Calculated properties

## Ca3InSn3 in C2/m, No. 12
DFT (r2SCAN) results
mean net atomic charge of Ca from Bader analysis: 1.36 e
mean net atomic charge of In from Bader analysis: -0.40 e
mean net atomic charge of Sn from Bader analysis: -1.23 e

## CaAu4Zn in Cmcm
DFT (r2SCAN) results
mean net atomic charge of Ca from Bader analysis: 1.47 e
mean net atomic charge of Au from Bader analysis: -0.50 e
mean net atomic charge of Zn from Bader analysis: 0.52 e

## NiCu3Zn4 in P4/mmm
DFT (r2SCAN) results
mean net atomic charge of Ni from Bader analysis: -0.25 e
mean net atomic charge of Cu from Bader analysis: -0.15 e
mean net atomic charge of Zn from Bader analysis: 0.18 e

## PdPtAuIn in Pmmm
DFT (r2SCAN) results
mean net atomic charge of Pd from Bader analysis: -0.16 e
mean net atomic charge of Pt from Bader analysis: -0.53 e
mean net atomic charge of Au from Bader analysis: -0.31 e
mean net atomic charge of In from Bader analysis: 1.00 e